DFT results

| Compound | Symmetry | Functional | Result |
|---|---|---|---|
| monoclinic Na3UV2S6 | #12 | r2SCAN meta-GGA | normalized first moment of the occupied S 3p projected density of states about the VBM -3.39 eV |
| Tl2SiS3 | C2/m | r2SCAN+rVV10 | closest Si–S contact distance 2.09 Å; closest Tl–S contact distance 3.00 Å |
| triclinic C9H12N4O3 | #2 | r2SCAN+rVV10 | carbon 2p occupation number per atom 2.6; normalized first moment of the occupied C 2p projected density of states about the VBM -5.19 eV; hydrogen 1s occupation number per atom 0.6; normalized first moment of the occupied H 1s projected density of states about the VBM -6.63 eV; oxygen 2p occupation number per atom 4.8; normalized first moment of the occupied O 2p projected density of states about the VBM -3.20 eV |
| rhombohedral RbNdIn2I6 | #146 | r2SCAN+rVV10 | basal-plane hole effective mass 0.74 mₑ; m_h* along c 1.1 mₑ |